First-principles data

According to HSE06, NaLi3(NO3)4 (space group R32) has a computed minimum direct band gap of 4.92 eV and a computed band-gap energy (incl. SOC) of 4.92 eV.

At the r2SCAN level, the Tb-Mg-Co compound TbMgCo4 (space group F-43m, #216) shows a volume of 14.4 Å3/atom.

According to r2SCAN, Ca2Ga3Al5 (space group P-4m2) has a volume-specific absorption cross-section σ_abs/V of a small sphere in H₂O (400–700 nm) of 8.8 μm²/μm³ and a volume-specific absorption cross-section σ_abs/V of a small sphere in H₂O (700–1350 nm) of 4.6 μm²/μm³.

At the r2SCAN level, F6In2Si (space group P63mc, #186) shows an In 5s electron count per atom (filled states) of 1.9, an occupied In 5s band center relative to the valence band maximum of -1.02 eV, an In 5p electron count per atom (filled states) of 0.4, an occupied In 5p band center relative to the valence band maximum of -4.18 eV, a Si 3p electron count per atom (filled states) of 0.7 and an occupied Si 3p band center relative to the valence band maximum of -6.46 eV.

According to r2SCAN, Ca4Rh3 (space group C2/c) has a stiffness matrix element C46 of -6.0 GPa.

According to TASK, HfZrTaTe6 (space group R3) has a DOS within ~0.2 eV of EF of 0.424 states/eV per atom.

According to HSEsol, Cu2GeS4Sr (space group P3221, #154) (+4.5% uniaxial strain along [11-20]) has a computed lowest direct bandgap of 2.287 eV.

According to HSE06, I-42d MgSiAs2(001) on P-4m2 AlInP2(001) [zincblende (100)], fit 3 (remark: not checked against measurements) has a band offset VBM(MgSiAs2) − VBM(AlInP2) of 0.40 eV and a band offset CBM(MgSiAs2) − CBM(AlInP2) of -0.03 eV.

At the r2SCAN+rVV10 level, Co2Si(100) on body-centered cubic W(100) shows an ideal work of separation (W_sep) of 6.63 J/m^2, a shortest nearest-neighbour distance across the interface of 2.33 angstrom and a contact potential of -0.267 eV.

At the r2SCAN level, NdGeBO5 (space group P21/c) shows a static dielectric constant κ of 9.8.

According to HSE06, AlAs4NSb4 (space group I-4, #82) has a formation energy per atom of 0.23 eV atom⁻¹.

At the r2SCAN+rVV10 level, Rb2PaSnTe4 (rubidium protactinium tin telluride) (space group P2/m, #10) shows an avg. Bader vol. (Rb) of 30.2 Å3, an avg. Bader vol. (Pa) of 23.9 Å3, an avg. Bader vol. (Sn) of 26.1 Å3 and an avg. Bader vol. (Te) of 48.9 Å3.

At the r2SCAN+U level, CrCs2F10H4 (space group P21/c, #14) shows a mean local plus induced spin moment per Cr atom of 2 μB.

At the r2SCAN+rVV10 shifted to the HSE06 gap level, cotunnite-type BaBrCl shows a long-wavelength refractive index of 1.84, a high-frequency dielectric constant of 3.38, a n at 589 nm of 1.87, a long-wavelength Δn of 0.007, a birefringence Δn at 589 nm of 0.008 and an Abbe value of 39.

At the r2SCAN level, Mg3Pd2Cu (space group Cmmm) shows a formation energy per atom of -0.50 eV atom⁻¹.

According to r2SCAN, antiperovskite Mg3NSb has a first moment of the normalized magnesium partial phonon density of states of 245 1/cm, a first moment of the normalized antimony partial phonon density of states of 118 1/cm and a first moment of the normalized nitrogen partial phonon density of states of 430 1/cm.